Simulation summary

Task: estimate the r2SCAN+rVV10 result for PtNi<sub>2</sub>S<sub>6</sub> [C2/m, monoclinic] (at 600 kelvin).
Answer: lattice thermal conductivity κ<sub>L</sub> in the a direction 2.3 W/mK, b-axis lattice thermal conductivity 41 W/mK and lattice thermal conductivity κ<sub>l</sub> in the c direction 18 W/mK

Task: estimate the DFT (r2SCAN) result for GaAuHf [F-43m, cubic] (at 300 kelvin).
Answer: lattice contribution to the thermal conductivity 17 W/mK, isotope-pure lattice thermal conductivity (LTC) 17 W/mK, κ<sub>ph</sub> with boundary scattering for 100 nm grains 7.4 W/mK, lattice component of thermal diffusivity 8.4 mm²/s, volumetric heat capacity at constant volume 1.98 MJ/(m³ K) and heat-capacity-weighted anharmonic phonon linewidth as a percentage of frequency 0.46

Q: What does DFT (r2SCAN) give for Cu<sub>2</sub>Na<sub>2</sub>Si<sub>4</sub>O<sub>11</sub> [P-1, triclinic] (at 300 kelvin)?
A: The lattice contribution to the thermal conductivity is 2.9 W/mK, the isotope-pure lattice thermal conductivity (LTC) is 2.9 W/mK, the κ<sub>ph</sub> with boundary scattering for 100 nm grains is 2.4 W/mK, the lattice component of thermal diffusivity is 1.4 mm²/s, the volumetric heat capacity at constant volume is 2.03 MJ/(m³ K) and the heat-capacity-weighted anharmonic phonon linewidth as a percentage of frequency is 3.3.

Q: What does DFT (r2SCAN) give for Zn<sub>2</sub>MoO<sub>7</sub>Te [P2<sub>1</sub>, monoclinic] (at 300 kelvin)?
A: The lattice thermal conductivity κ<sub>L</sub> in the a direction is 1.7 W/mK, the b-axis lattice thermal conductivity is 1.3 W/mK and the lattice thermal conductivity κ<sub>l</sub> in the c direction is 1.3 W/mK.

Task: estimate the DFT (r2SCAN) result for Mg<sub>2</sub>B<sub>2</sub>O<sub>5</sub> [P-1, triclinic] (at 600 kelvin).
Answer: lattice contribution to the thermal conductivity 5.5 W/mK, isotope-pure lattice thermal conductivity (LTC) 5.7 W/mK, κ<sub>ph</sub> with boundary scattering for 100 nm grains 4.6 W/mK, lattice component of thermal diffusivity 1.5 mm²/s, volumetric heat capacity at constant volume 3.64 MJ/(m³ K) and heat-capacity-weighted anharmonic phonon linewidth as a percentage of frequency 3.0

Task: estimate the r2SCAN+U result for wurtzite MnO (at 300 kelvin).
Answer: lattice thermal conductivity κ<sub>L</sub> in the a direction 17 W/mK, b-axis lattice thermal conductivity 17 W/mK and lattice thermal conductivity κ<sub>l</sub> in the c direction 23 W/mK
Experimentally, MnO (Fm-3m) has a thermal conductivity of 11 W/(m K) (298 K). Experimentally, MnO (manganosite, Fm-3m) has a thermal conductivity of 11.8 W/(m K) (298 K).

Q: What does r2SCAN+U give for FeLaTeO<sub>6</sub> [P-31c, trigonal] (at 300 kelvin)?
A: The lattice thermal conductivity κ<sub>L</sub> in the a direction is 6.3 W/mK, the b-axis lattice thermal conductivity is 6.3 W/mK and the lattice thermal conductivity κ<sub>l</sub> in the c direction is 5.3 W/mK.

Task: estimate the DFT (r2SCAN) result for InGaTeO6 [P-31c] (at 300 K).
Answer: lattice contribution to the thermal conductivity 14 W/mK, isotope-pure lattice thermal conductivity (LTC) 14 W/mK, κ<sub>ph</sub> with boundary scattering for 100 nm grains 7.8 W/mK, lattice component of thermal diffusivity 5.3 mm²/s, volumetric heat capacity at constant volume 2.64 MJ/(m³ K) and heat-capacity-weighted anharmonic phonon linewidth as a percentage of frequency 1.1